First-principles data

Compound; Space group; Method; Remark; Result
SrAuScTe3; P21/m; r2SCAN with spin–orbit coupling; The undoped crystal's own electrons and holes change the coefficient by 10 μV/K or more up to 10¹⁹ per cm³ at 600 K and up to 10¹⁹ at 900 K, and the second set's often at heavier doping and lower temperature too. Those values hang on the gap, and on giving electrons and holes the same relaxation time. r2SCAN usually makes a gap too narrow. HSE06 gives these bands a gap of 0.57 eV; "undoped Seebeck coefficient along the best-conducting direction at 300 K 295 μV/K; undoped Seebeck coefficient along the best-conducting direction at 600 K 166 μV/K; undoped Seebeck coefficient along the best-conducting direction at 900 K 112 μV/K; intrinsic S at T = 300 K along the principal axis with the second-largest σ -266 μV/K; intrinsic S at T = 600 K along the principal axis with the second-largest σ -197 μV/K; intrinsic S at T = 900 K along the principal axis with the second-largest σ -167 μV/K"
Cu2ZnSnTe2Se2; Fmm2; r2SCAN with spin–orbit coupling; The undoped crystal's own electrons and holes change the coefficient by 10 μV/K or more up to 10²⁰ per cm³ at 300 K, up to 10²⁰ at 600 K and up to 10²¹ at 900 K, and the second set's often at heavier doping and lower temperature too. Those values hang on the overlap, and on giving electrons and holes the same relaxation time. r2SCAN can close a real gap. HSE06 gives these bands a gap of 0.19 eV; "Sc (undoped, 300 K) 25 μV/K; Sc (undoped, 600 K) 23 μV/K; Sc (undoped, 900 K) 22 μV/K"
Ba8Bi4O17; P1; HSE06 with spin–orbit coupling; -; "undoped Seebeck coefficient along the best-conducting direction at 900 K -143 μV/K; intrinsic S at T = 900 K along the principal axis with the second-largest σ -88 μV/K; Seebeck coeff. (intrinsic, 3rd most conductive direction, 900 K) 184 μV/K"
Ag2BaCaP2; P-3m1; HSE06 with spin–orbit coupling; -; "Seebeck coefficient S of the undoped material at 300 K 482 μV/K; Seebeck coefficient S of the undoped material at 600 K 246 μV/K; Seebeck coefficient S of the undoped material at 900 K 166 μV/K"
BaCu2P4; Fddd; HSE06 with spin–orbit coupling; -; "Sc (undoped, 300 K) 7 μV/K; Sc (undoped, 600 K) 6 μV/K; Sc (undoped, 900 K) -4 μV/K"
AuMgO2; Cmmm; r2SCAN with spin–orbit coupling; The undoped crystal's own electrons and holes change the coefficient by 10 μV/K or more up to 10²⁰ per cm³ at 300 K, up to 10²⁰ at 600 K and up to 10²¹ at 900 K, and the second set's often at heavier doping and lower temperature too. Those values, of which some even have their sign reversed, hang on the overlap, and on giving electrons and holes the same relaxation time. r2SCAN can close a real gap. HSE06 gives these bands a gap of 0.37 eV; "Sc (undoped, 300 K) -21 μV/K; Sc (undoped, 600 K) 6 μV/K; Sc (undoped, 900 K) 34 μV/K"
As2Be2Mg; P-3m1; HSE06 with spin–orbit coupling; -; "thermopower S (undoped, a direction, 600 K) -53 μV/K; thermopower S (undoped, a direction, 900 K) -59 μV/K; Sc (undoped, 600 K) -599 μV/K; Sc (undoped, 900 K) -437 μV/K"
FSbSe2Sr; P4/nmm; HSE06 with spin–orbit coupling; -; Seebeck coefficient S of the undoped material at 900 K -15 μV/K
FeAsSe; P21/c; r2SCAN with spin–orbit coupling; The undoped crystal's own electrons and holes change the coefficient by 10 μV/K or more up to 10¹⁹ per cm³ at 600 K and up to 10²⁰ at 900 K, and the second set's often at heavier doping and lower temperature too. Those values, of which some even have their sign reversed, hang on the gap, and on giving electrons and holes the same relaxation time. r2SCAN usually makes a gap too narrow; "Seebeck coefficient S of the undoped material at 300 K 52 μV/K; Seebeck coefficient S of the undoped material at 600 K -33 μV/K; Seebeck coefficient S of the undoped material at 900 K -90 μV/K"
AgAlHg2Te4; I-42m; HSE06 with spin–orbit coupling; -; "Seebeck coefficient S of the undoped material at 600 K -444 μV/K; Seebeck coefficient S of the undoped material at 900 K -290 μV/K"
In3AsTe3; Cm; HSE06 with spin–orbit coupling; -; "undoped Seebeck coefficient along the best-conducting direction at 300 K -152 μV/K; undoped Seebeck coefficient along the best-conducting direction at 600 K -77 μV/K; undoped Seebeck coefficient along the best-conducting direction at 900 K -48 μV/K; intrinsic S at T = 300 K along the principal axis with the second-largest σ -501 μV/K; intrinsic S at T = 600 K along the principal axis with the second-largest σ -298 μV/K; intrinsic S at T = 900 K along the principal axis with the second-largest σ -234 μV/K"
CaCdPb; P-62m; HSE06 with spin–orbit coupling; -; "thermopower S (undoped, a direction, 300 K) -32 μV/K; thermopower S (undoped, a direction, 600 K) -53 μV/K; thermopower S (undoped, a direction, 900 K) -62 μV/K; Sc (undoped, 300 K) -22 μV/K; Sc (undoped, 600 K) -38 μV/K; Sc (undoped, 900 K) -48 μV/K"
CdMgSeTe; R3m; r2SCAN with spin–orbit coupling; -; Seebeck coefficient S of the undoped material at 900 K -360 μV/K
Ag3LaS3; R-3; r2SCAN with spin–orbit coupling; -; Seebeck coefficient S of the undoped material at 900 K -712 μV/K
MgSnTm; I4/mmm; r2SCAN with spin–orbit coupling; The undoped crystal's own electrons and holes change the coefficient by 10 μV/K or more up to 10²⁰ per cm³ at 300 K, up to 10²¹ at 600 K and up to 10²¹ at 900 K, and the second set's often at heavier doping and lower temperature too. Those values hang on the overlap, and on giving electrons and holes the same relaxation time. r2SCAN can close a real gap. In the DFT code and without spin-orbit coupling, HSE06 gives these bands no gap; "Seebeck coefficient S of the undoped material at 300 K 5 μV/K; Seebeck coefficient S of the undoped material at 600 K 4 μV/K; Seebeck coefficient S of the undoped material at 900 K 3 μV/K"
Mg2AuGaSe4; I-42m; r2SCAN with spin–orbit coupling; The undoped crystal's own electrons and holes change the coefficient by 10 μV/K or more up to 10¹⁸ per cm³ at 900 K, and the second set's often at heavier doping and lower temperature too. Those values hang on the gap, and on giving electrons and holes the same relaxation time. r2SCAN usually makes a gap too narrow. HSE06 gives these bands a gap of 1.85 eV; Seebeck coefficient S of the undoped material at 900 K -633 μV/K
Ca2Bi2O7; Imma; r2SCAN with spin–orbit coupling; The undoped crystal's own electrons and holes change the coefficient by 10 μV/K or more up to 10¹⁹ per cm³ at 900 K, and the second set's often at heavier doping and lower temperature too. Those values, of which some even have their sign reversed, hang on the gap, and on giving electrons and holes the same relaxation time. r2SCAN usually makes a gap too narrow. HSE06 gives these bands a gap of 1.93 eV; "thermopower S (undoped, a direction, 600 K) -838 μV/K; thermopower S (undoped, a direction, 900 K) -561 μV/K; intrinsic Seebeck coefficient along the b axis at 600 K -700 μV/K; intrinsic Seebeck coefficient along the b axis at 900 K -487 μV/K; Sc (undoped, 600 K) -644 μV/K; Sc (undoped, 900 K) -446 μV/K"
HfSe3; P2_1/m; r2SCAN with spin–orbit coupling; The undoped crystal's own electrons and holes change the coefficient by 10 μV/K or more up to 10¹⁹ per cm³ at 600 K and up to 10²⁰ at 900 K, and the second set's often at heavier doping and lower temperature too. Those values, of which some even have their sign reversed, hang on the gap, and on giving electrons and holes the same relaxation time. r2SCAN usually makes a gap too narrow. HSE06 gives these bands a gap of 0.79 eV; "undoped Seebeck coefficient along the best-conducting direction at 300 K -775 μV/K; undoped Seebeck coefficient along the best-conducting direction at 600 K -507 μV/K; undoped Seebeck coefficient along the best-conducting direction at 900 K -410 μV/K; intrinsic S at T = 300 K along the principal axis with the second-largest σ 820 μV/K; intrinsic S at T = 600 K along the principal axis with the second-largest σ 486 μV/K; intrinsic S at T = 900 K along the principal axis with the second-largest σ 381 μV/K"
half-Heusler NiSbSc; F-43m; HSE06 with spin–orbit coupling; -; "Seebeck coefficient S of the undoped material at 300 K 105 μV/K; Seebeck coefficient S of the undoped material at 600 K 37 μV/K; Seebeck coefficient S of the undoped material at 900 K 20 μV/K"
NiSiTe; Pca2_1; r2SCAN with spin–orbit coupling; The undoped crystal's own electrons and holes change the coefficient by 10 μV/K or more up to 10²¹ per cm³ at 300 K, up to 10²¹ at 600 K and up to 10²¹ at 900 K, and the second set's often at heavier doping and lower temperature too. Those values hang on the overlap, and on giving electrons and holes the same relaxation time. r2SCAN can close a real gap. HSE06 gives these bands no gap; "thermopower S (undoped, a direction, 300 K) 39 μV/K; thermopower S (undoped, a direction, 600 K) 61 μV/K; thermopower S (undoped, a direction, 900 K) 64 μV/K; intrinsic Seebeck coefficient along the b axis at 300 K 47 μV/K; intrinsic Seebeck coefficient along the b axis at 600 K 78 μV/K; intrinsic Seebeck coefficient along the b axis at 900 K 79 μV/K"
KTl; P6_3/mmc; r2SCAN with spin–orbit coupling; The undoped crystal's own electrons and holes change the coefficient by 10 μV/K or more up to 10²⁰ per cm³ at 300 K, up to 10²⁰ at 600 K and up to 10²⁰ at 900 K, and the second set's often at heavier doping and lower temperature too. Those values, of which some even have their sign reversed, hang on the overlap, and on giving electrons and holes the same relaxation time. r2SCAN can close a real gap; "thermopower S (undoped, a direction, 300 K) 21 μV/K; thermopower S (undoped, a direction, 600 K) 10 μV/K; thermopower S (undoped, a direction, 900 K) 0 μV/K; Sc (undoped, 300 K) 91 μV/K; Sc (undoped, 900 K) -9 μV/K"
SrCaMg2Sn2; P3m1; HSE06 with spin–orbit coupling; -; "thermopower S (undoped, a direction, 300 K) -38 μV/K; thermopower S (undoped, a direction, 600 K) -64 μV/K; thermopower S (undoped, a direction, 900 K) -80 μV/K; Sc (undoped, 300 K) 10 μV/K; Sc (undoped, 600 K) 21 μV/K; Sc (undoped, 900 K) 31 μV/K"
B2C3Th2; Pnnm; HSE06 with spin–orbit coupling; -; "Sc (undoped, 300 K) -13 μV/K; Sc (undoped, 600 K) -21 μV/K; Sc (undoped, 900 K) -27 μV/K"
Ag2HgS3SnTe; Cm; HSE06 with spin–orbit coupling; -; "Seebeck coefficient S of the undoped material at 600 K -348 μV/K; Seebeck coefficient S of the undoped material at 900 K -234 μV/K"